Simulation summary

r²SCAN gives ErDyO$_{2}$Te (space group P2$_{1}$/m, no. 11) a m$_{e}$* (DOS) of 1.1 m₀, a N$_{C}$ (300 K) of 2.8e+19 cm^-3, an energy separation between the two lowest conduction bands of 0.00 eV, a hole effective mass of 0.56 m₀, a hole density-of-states effective mass of 2.1 m₀ and an effective density of states for holes at T = 300 K of 7.4e+19 cm^-3.
r2SCAN+rVV10 gives IrH$_{7}$F$_{12}$ (space group C2/m, no. 12) a m$_{e}$* (DOS) of 26 m₀, a N$_{C}$ (300 K) of 3.3e+21 cm^-3, a ΔE to next CB (same spin) of 0.24 eV, a hole density-of-states effective mass of 23 m₀, an effective density of states for holes at T = 300 K of 2.8e+21 cm^-3 and a splitting between the top valence band and the next same-spin band of 0.52 eV.
r²SCAN predicts that RhCsF$_{4}$ (space group P$\bar{1}$, no. 2) has a m$_{e}$* (DOS) of 15 m₀, a N$_{C}$ (300 K) of 1.5e+21 cm^-3, an energy separation between the two lowest conduction bands of 0.01 eV, a hole effective mass of 27 m₀, a hole density-of-states effective mass of 23 m₀ and an effective density of states for holes at T = 300 K of 2.7e+21 cm^-3.
r²SCAN predicts that sodium yttrium oxide (space group C2/c, no. 15) has a m$_{e}$* (DOS) of 1.7 m₀, a N$_{C}$ (300 K) of 5.6e+19 cm^-3, an energy separation between the two lowest conduction bands of 0.00 eV, a hole effective mass of 4.3 m₀, a hole density-of-states effective mass of 7.0 m₀ and an effective density of states for holes at T = 300 K of 4.6e+20 cm^-3.
r2SCAN+rVV10 predicts that potassium lead tribromide (space group Cmcm, no. 63) has a m$_{e}$* (DOS) of 0.86 m₀, a N$_{C}$ (300 K) of 2e+19 cm^-3, an energy separation between the two lowest conduction bands of 0.00 eV, a hole effective mass of 0.82 m₀, a hole density-of-states effective mass of 1.3 m₀ and an effective density of states for holes at T = 300 K of 3.6e+19 cm^-3.
r2SCAN+U predicts that MoUSr$_{2}$O$_{6}$ (space group P2$_{1}$/c, no. 14) has a m$_{e}$* (DOS) of 5.6 m₀, a N$_{C}$ (300 K) of 3.3e+20 cm^-3, a ΔE to next CB (same spin) of 0.00 eV, an absolute energy difference between the majority- and minority-spin conduction band edges of 0.14 eV, a hole effective mass of 2.1 m₀ and a hole density-of-states effective mass of 3.1 m₀.
r2SCAN+U+rVV10 gives CrFrBr$_{3}$ (space group C2/m, no. 12) a m$_{e}$* (DOS) of 3.3 m₀, a N$_{C}$ (300 K) of 1.5e+20 cm^-3, a ΔE to next CB (same spin) of 2.19 eV, an absolute energy difference between the majority- and minority-spin conduction band edges of 0.12 eV, a hole effective mass of 5.2 m₀ and a hole density-of-states effective mass of 7.1 m₀.
r2SCAN+U gives V$_{4}$Co$_{3}$CaO$_{12}$ (space group P1, no. 1) a m$_{e}$* (DOS) of 5.1 m₀, a N$_{C}$ (300 K) of 2.9e+20 cm^-3, a ΔE to next CB (same spin) of 0.03 eV, a hole effective mass of 6.5 m₀, a hole density-of-states effective mass of 8.8 m₀ and an effective density of states for holes at T = 300 K of 6.6e+20 cm^-3.
r²SCAN predicts that ordered CuIn$_{0.5}$Al$_{0.5}$Se$_{2}$ (space group I$\bar{4}$, no. 82) has a m$_{e}$* (DOS) of 0.11 m₀, a N$_{C}$ (300 K) of 9e+17 cm^-3, an energy separation between the two lowest conduction bands of 1.49 eV, a hole effective mass of 1.0 m₀, a hole density-of-states effective mass of 2.3 m₀ and an effective density of states for holes at T = 300 K of 9e+19 cm^-3.
r2SCAN+U gives Cs2CoU3O12 (space group R-3m) a m$_{e}$* (DOS) of 13 m₀, a N$_{C}$ (300 K) of 1.2e+21 cm^-3, a ΔE to next CB (same spin) of 0.00 eV, a hole effective mass of 2.6 m₀, a hole density-of-states effective mass of 5.5 m₀ and an effective density of states for holes at T = 300 K of 3.2e+20 cm^-3.
r2SCAN+rVV10 predicts that vanadocene (C$_{10}$H$_{10}$V) has a m$_{e}$* (DOS) of 4.2 m₀, a N$_{C}$ (300 K) of 2.1e+20 cm^-3, a ΔE to next CB (same spin) of 0.00 eV, a hole density-of-states effective mass of 33 m₀, an effective density of states for holes at T = 300 K of 4.7e+21 cm^-3 and a splitting between the top valence band and the next same-spin band of 0.00 eV.
r2SCAN+rVV10 gives Ru$_{2}$Tl$_{4}$OCl$_{10}$ (space group I4/mmm, no. 139) a m$_{e}$* (DOS) of 12 m₀, a N$_{C}$ (300 K) of 1.1e+21 cm^-3, a ΔE to next CB (same spin) of 0.00 eV, a hole effective mass of 0.94 m₀, a hole density-of-states effective mass of 0.97 m₀ and an effective density of states for holes at T = 300 K of 2.4e+19 cm^-3.
r2SCAN+rVV10 predicts that C3H18N3Na3O9S3 (space group R-3) has a m$_{e}$* (DOS) of 16 m₀, a N$_{C}$ (300 K) of 1.6e+21 cm^-3, an energy separation between the two lowest conduction bands of 0.00 eV, a hole effective mass of 38 m₀, a hole density-of-states effective mass of 15 m₀ and an effective density of states for holes at T = 300 K of 1.4e+21 cm^-3.
r2SCAN+rVV10 predicts that ordered Mg$_{0.25}$Cd$_{0.75}$Br$_{2}$ (space group R$\bar{3}$m, no. 166) has a m$_{e}$* (DOS) of 0.31 m₀, a N$_{C}$ (300 K) of 4.2e+18 cm^-3, an energy separation between the two lowest conduction bands of 0.32 eV, a hole effective mass of 2.7 m₀, a hole density-of-states effective mass of 11 m₀ and an effective density of states for holes at T = 300 K of 9.6e+20 cm^-3.
r2SCAN+rVV10 predicts that C$_{8}$H$_{8}$O$_{5}$ (space group P$\bar{1}$, no. 2) has a m$_{e}$* (DOS) of 5.3 m₀, a N$_{C}$ (300 K) of 3e+20 cm^-3, an energy separation between the two lowest conduction bands of 0.20 eV, a hole effective mass of 22 m₀, a hole density-of-states effective mass of 14 m₀ and an effective density of states for holes at T = 300 K of 1.3e+21 cm^-3.
r2SCAN+U+rVV10 predicts that SnCrNa$_{2}$Br$_{6}$ (space group P1, no. 1) has a m$_{e}$* (DOS) of 5.0 m₀, a N$_{C}$ (300 K) of 2.8e+20 cm^-3, a ΔE to next CB (same spin) of 1.41 eV, a hole effective mass of 3.7 m₀, a hole density-of-states effective mass of 3.6 m₀ and an effective density of states for holes at T = 300 K of 1.7e+20 cm^-3.
r²SCAN gives Zn$_{2}$NI (space group Pnma, no. 62) a m$_{e}$* (DOS) of 0.20 m₀, a N$_{C}$ (300 K) of 2.3e+18 cm^-3, an energy separation between the two lowest conduction bands of 1.06 eV, a hole effective mass of 1.3 m₀, a hole density-of-states effective mass of 2.4 m₀ and an effective density of states for holes at T = 300 K of 9.3e+19 cm^-3.
r²SCAN gives TiAl$_{2}$CaO$_{6}$ (space group C2/c, no. 15) a m$_{e}$* (DOS) of 14 m₀, a N$_{C}$ (300 K) of 1.3e+21 cm^-3, an energy separation between the two lowest conduction bands of 0.00 eV, a hole effective mass of 10 m₀, a hole density-of-states effective mass of 12 m₀ and an effective density of states for holes at T = 300 K of 1e+21 cm^-3.
r2SCAN+U predicts that PbAc2NiO6 (space group C2/m) has a m$_{e}$* (DOS) of 0.43 m₀, a N$_{C}$ (300 K) of 7.1e+18 cm^-3, a ΔE to next CB (same spin) of 1.10 eV, a hole effective mass of 0.96 m₀, a hole density-of-states effective mass of 2.1 m₀ and an effective density of states for holes at T = 300 K of 7.7e+19 cm^-3.
r²SCAN predicts that VPa$_{2}$O$_{6}$ (space group Pnnm, no. 58) has a m$_{e}$* (DOS) of 14 m₀, a N$_{C}$ (300 K) of 1.4e+21 cm^-3, a ΔE to next CB (same spin) of 0.00 eV, an absolute energy difference between the majority- and minority-spin conduction band edges of 0.04 eV, a hole effective mass of 12 m₀ and a hole density-of-states effective mass of 8.7 m₀.
Measurements on Si (diamond, Fd-3m) find a hole mass of 0.5 m_e (298 K). r²SCAN gives Si (space group P21/m) a m$_{e}$* (DOS) of 0.80 m₀, a N$_{C}$ (300 K) of 1.8e+19 cm^-3, an energy separation between the two lowest conduction bands of 0.98 eV, a hole effective mass of 0.39 m₀, a hole density-of-states effective mass of 0.72 m₀ and an effective density of states for holes at T = 300 K of 1.5e+19 cm^-3.
r2SCAN+rVV10 gives C$_{11}$H$_{20}$Cl$_{3}$NO$_{3}$ (space group P2$_{1}$, no. 4) a m$_{e}$* (DOS) of 17 m₀, a N$_{C}$ (300 K) of 1.8e+21 cm^-3, an energy separation between the two lowest conduction bands of 0.00 eV, a hole effective mass of 7.9 m₀, a hole density-of-states effective mass of 13 m₀ and an effective density of states for holes at T = 300 K of 1.2e+21 cm^-3.
r²SCAN gives CuBa$_{2}$F$_{6}$ (space group Cmce, no. 64) a m$_{e}$* (DOS) of 13 m₀, a N$_{C}$ (300 K) of 1.2e+21 cm^-3, a ΔE to next CB (same spin) of 0.00 eV, an absolute energy difference between the majority- and minority-spin conduction band edges of 3.44 eV, a hole effective mass of 8.0 m₀ and a hole density-of-states effective mass of 8.7 m₀.
r2SCAN+rVV10 predicts that ZnSmFrSe$_{3}$ (space group Cmcm, no. 63) has a m$_{e}$* (DOS) of 0.53 m₀, a N$_{C}$ (300 K) of 9.6e+18 cm^-3, an energy separation between the two lowest conduction bands of 0.34 eV, a hole effective mass of 0.73 m₀, a hole density-of-states effective mass of 1.3 m₀ and an effective density of states for holes at T = 300 K of 3.8e+19 cm^-3.